Zn4Se2STe (I-42m)
functional: PET-OMat-S (machine-learned potential)
volume of the unit cell: 385.1 Å³
number of atoms in the cell: 16
volume per atom: 24.07 Å³

YZr2Rh4Zn (R-3m)
functional: DFT-r2SCAN
conventional cell volume (hexagonal axes): 411.4 Å³
number of atoms in the cell: 24

Fr$_{3}$KCl$_{4}$ (Cmmm, orthorhombic)
functional: MS0
unit cell volume: 672.5 Å³
number of formula units Z: 2
volume per atom: 42.03 Å³

TiTa$_{2}$Mo (Immm, orthorhombic)
functional: DFT-PBEsol
unit cell volume (Z = 2): 133.6 Å³

BiInO$_{2}$ (P6$_{3}$/mmc, hexagonal)
functional: r2SCAN+rVV10
cell volume (8 atoms): 132.7 Å³

Nd$_{3}$Ni$_{13}$B$_{2}$ (P6/mmm, hexagonal)
functional: DFT-r2SCAN
unit cell volume (18 atoms): 233.6 Å³

spinel mercury chromium sulfide
functional: revPBE+D3
remark: D3 may have made this false
unit-cell volume (56 atoms): 1059 Å³

LiNbN$_{2}$ (Pmma, orthorhombic)
functional: DFT-r2SCAN
unit cell volume: 92.80 Å³
number of formula units Z: 2

GeSi$_{5}$ (P3m1, trigonal)
functional: DFT-r2SCAN
cell volume: 123.2 Å³
number of formula units Z: 1

K2CaTiO4 (Pbcm)
functional: r2SCAN+rVV10
unit cell volume: 438.1 Å³
number of formula units Z: 4

AuSn (Pm$\bar{3}$m, cubic)
functional: MACE-MPA-0 (machine-learned potential)
unit cell volume: 45.18 Å³
number of atoms in the cell: 2

IrSb3 (Im-3)
functional: DFT-r2SCAN
cell volume V: 812.5 Å³
number of formula units Z: 8
volume per atom: 25.39 Å³